At the PBE level, Ta2Ni2Os (P4/mmm, #123) shows a volume of the conventional unit cell (Z = 2) of 144.1 Å³.
According to r²SCAN+D4, SbBrF2 (P2_1/c, #14) has a volume of the conventional unit cell (16 atoms) of 388.8 Å³.
According to PBEsol, V4MgC2Sb (P-6m2, #187) has a volume of the conventional unit cell (Z = 1) of 105.9 Å³.
At the HSE12s level, Nb4Ru2NiAl9 (P4mm, #99) shows a volume of the conventional unit cell (Z = 1) of 240.7 Å³.
At the r2SCAN level, HfRu2Be (Fm-3m) shows a volume of the conventional unit cell (Z = 4) of 224.3 Å³.
At the MEAM (force field) level, fcc Ca shows a volume of the conventional unit cell of 173.8 Å³, a number of atoms in the cell of 4 and a volume per atom of 43.45 Å³.
According to PET-OMAD-S (machine-learned potential), InGaAl2P4 (P-42m, #111) has a volume of the conventional unit cell (8 atoms) of 172.1 Å³.
According to PBE, Co5Ag6Ir (P3m1, #156) has a volume of the conventional unit cell of 177.0 Å³ and a number of atoms in the cell of 12.